First-principles data

According to r2SCAN+U, TiYSi2O7 (C2) (at a temperature of 600 K) has a frequency below which heat is carried (50%) of 78 cm-1 and a frequency below which heat is carried (90%) of 321 cm-1.
According to r2SCAN meta-GGA, Ba(OH)F (Pmn21) has an electrons per atom (filled shells, Ba 5p) of 5.9, a band centre from the valence band top (filled shells, Ba 5p) of -9.77 eV, an electrons per atom (filled shells, O 2p) of 5.3, a band centre from the valence band top (filled shells, O 2p) of -1.06 eV, an electrons per atom (filled shells, H 1s) of 0.3 and a band centre from the valence band top (filled shells, H 1s) of -4.05 eV.
At the r2SCAN+U level, AgVF5 (C2/c) shows an energy above hull of 0.0 meV/atom and a density of 4.11 g/cm³.
According to r2SCAN with spin–orbit coupling, electrons in the conduction band of digallium triselenide (Ga2Se3) (I4_1md) has a Seebeck coefficient at 900 K (doping 1e+18 per cm³) of -679 μV/K, a Seebeck coefficient at 900 K (doping 1e+19 per cm³) of -481 μV/K, a Seebeck coefficient at 900 K (doping 1e+20 per cm³) of -287 μV/K and a Seebeck coefficient at 900 K (doping 1e+21 per cm³) of -117 μV/K.